Simulation summary

* Ag4Al5 in Cm: r²SCAN density of states at the Fermi energy 0.30 per eV per atom
* Ba3Zn2Si4 in C2/m: r²SCAN density of states at the Fermi energy 0.24 per eV per atom
* Ti3Ru4Ga in R-3m: r²SCAN density of states at the Fermi energy 0.56 per eV per atom
* Sc2HfPd3Ge3 in Amm2: r²SCAN density of states at the Fermi energy 0.58 per eV per atom
* Sc2MgIn in Pmmm: r²SCAN density of states at the Fermi energy 0.74 per eV per atom
* Sc5CoCu4 in P4/mmm: r²SCAN density of states at the Fermi energy 0.62 per eV per atom
* Ba2ScTcO6 in C2/m: r²SCAN density of states at the Fermi energy 0.17 per eV per atom
* Mg₂CuAu₄In in #166: r²SCAN density of states at the Fermi energy 0.25 per eV per atom
* Cr3Pd12In in P4/mmm: r²SCAN density of states at the Fermi energy 1.16 per eV per atom
* TiV3Se8 in R-3m: r2SCAN+rVV10 density of states at the Fermi energy 0.22 per eV per atom
* Pd₂₁Ge₈ in #88: r²SCAN density of states at the Fermi energy 0.28 per eV per atom
* Sc₄Rh₂Ag in #166: r²SCAN density of states at the Fermi energy 0.59 per eV per atom